Calculated properties

r2SCAN + spin-orbit coupling run on KBa2LaS4 in P2/m, monoclinic finished: spin-orbit-induced spin splitting in the valence band = 0.00 meV, spin-splitting coefficient αVB = 0.00 eV Å, conduction-band spin splitting = 0.00 meV, spin-splitting coefficient αCB = 0.00 eV Å
PET-MAD-S 1.6 (machine-learned potential) run on Y2In2S in R-3m, rhombohedral finished: lowest ω_opt(Γ) (< 0 if imaginary) = 40.17 cm-1
r2SCAN+rVV10 run on C19H15BrN2O in P-1, triclinic finished: distance to the convex hull = 228 meV atom⁻¹, cohesive energy (E_coh) = 5.18 eV/atom, theoretical density = 1.60 g/cm^3
r2SCAN+rVV10 with HSE06 band edges run on HgCdTe2(100) [zincblende (110)]/Ba2ZnN2(110) heterojunction, fit 3 finished: valence band lineup (HgCdTe2 measured from Ba2ZnN2) = 0.154 eV, conduction band lineup (HgCdTe2 measured from Ba2ZnN2) = -0.597 eV